[r2SCAN meta-GGA] Mn4MoTa (space group F-43m): absolute local spin moment on Mn including SOC = 2.90 Bohr magnetons
[r²SCAN+U] Pu3CsO9 (space group P-1): absolute local spin moment on O including SOC = 0.11 Bohr magnetons, total spin magnetic moment with spin-orbit coupling = 6.63 μB per formula unit
[r2SCAN meta-GGA] Zn3CrHf4 (space group P4/mmm): absolute local spin moment on Cr including SOC = 1.93 Bohr magnetons, total spin magnetic moment with spin-orbit coupling = 1.43 μB per formula unit
[r2SCAN meta-GGA] PuBaLiS3 (space group Cmcm): absolute local spin moment on Pu including SOC = 4.53 Bohr magnetons
[r2SCAN meta-GGA] Pu3MnBa4O12 (space group Fmm2): absolute local spin moment on Mn including SOC = 3.33 Bohr magnetons
[r2SCAN meta-GGA] Ra2AcIrO6 (space group C2/m): absolute local spin moment on Ir including SOC = 0.79 Bohr magnetons, total spin magnetic moment with spin-orbit coupling = 1.78 μB per formula unit
[r²SCAN+U] PuPaCdO6 (space group P42nm): absolute local spin moment on Pu including SOC = 2.60 Bohr magnetons, total spin magnetic moment with spin-orbit coupling = 2.85 μB per formula unit
[r2SCAN meta-GGA] Pu2LiCsF8 (space group P2/m): absolute local spin moment on Pu including SOC = 4.25 Bohr magnetons, total spin magnetic moment with spin-orbit coupling = 9.71 μB per formula unit